Simulation summary

Rb2SiH6 [Fm-3m, No. 225] was studied in r2SCAN, where its Raman shift of the strongest line from 1500 to 3000 cm⁻¹ equals 1807 1/cm, its dS/dΩ of the strongest Raman line within 1500–3000 cm⁻¹ equals 234.0 10⁻⁹ per cm and steradian, its differential Raman cross-section per unit volume summed over all non-LO lines between 1500 and 3000 cm⁻¹ equals 234.0 10⁻⁹ per cm and steradian and its peak area of the strongest Raman mode in the 1500–3000 cm⁻¹ region normalized to the area of the entire spectrum equals 34 %.